Simulation summary

NaMn6O8(PO4) [I4_1/acd] / r2SCAN+U / unit cell volume (Z = 8): 1680 Å³
TaVS5 [I4mm] / PBE / unit-cell volume (Z = 2): 446.4 Å³
Cu2FeF6 [P42/mnm] / PBE+U / volume of the conventional unit cell: 221.6 Å³ / number of atoms in the cell: 18
TiTaSi4 [F222] / PET-OMat-S (machine-learned potential) / conventional cell volume (24 atoms): 346.8 Å³
Ni2AgAl5 [P2] / PBEsol / unit cell volume: 111.6 Å³ / number of atoms in the cell: 8
fcc thorium / PET-MAD-S 1.6 (machine-learned potential) / unit cell volume: 122.8 Å³ / number of atoms in the cell: 4
(HNO3)2(Cl2) [P-1] / r2SCAN+D4 / cell volume (Z = 1): 169.8 Å³ / volume per atom: 14.15 Å³
ZrOsFeSn [P-43m] / PBEsol / cell volume V (Z = 4): 251.7 Å³